{"compound": "trigonal I8Nb3", "space_group": "P3m1", "method": "r²SCAN+D4", "total magnetic moment per formula unit [μB]": 0.00}
{"compound": "rhombohedral AlIn2MnO6", "space_group": "R3", "method": "PBEsol", "remark": "another spin order may be lower", "total magnetic moment per formula unit [μB]": 4.0}
{"compound": "monoclinic SbSc5Te5", "space_group": "C2/m", "method": "r2SCAN", "magnetic moment per formula unit [μB]": 0.00}
{"compound": "rhombohedral As2GeK2O6", "space_group": "R-3m", "method": "HSE06", "magnetic moment per formula unit [μB]": 0.00}
{"compound": "trigonal NOP", "space_group": "P32", "method": "HSE06", "total magnetic moment per formula unit [μB]": 0.00}
{"compound": "trigonal S2Se2SnV", "space_group": "P-3m1", "method": "r²SCAN+rVV10", "remark": "another spin order may be lower", "magnetic moment per formula unit [μB]": 1.04}
{"compound": "haydeeite (Cl2Cu3H6MgO6)", "method": "r²SCAN+U+rVV10", "remark": "the magnetic order is undecided", "magnetic moment [μB per formula unit]": 3.00}
{"compound": "rhombohedral BaCO3", "space_group": "R3m", "method": "r²SCAN+rVV10", "net magnetic moment [μB per formula unit]": 0.00}
{"compound": "CaYAlGeO6", "space_group": "Ibca", "method": "r2SCAN", "total spin moment [μB/formula unit]": 0.00}
{"compound": "monoclinic Ce2O6Sr3", "space_group": "C2/m", "method": "r2SCAN", "remark": "the magnetic order is undecided", "total magnetic moment [μB/formula unit]": 2.00}
{"compound": "monoclinic Ca2N6SrTi3", "space_group": "C2/m", "method": "r2SCAN", "total spin moment per formula unit [μB]": 0.00}
{"compound": "monoclinic Pt2Sb3Tl", "space_group": "Pm", "method": "r2SCAN", "net moment [μB per formula unit]": 0.00}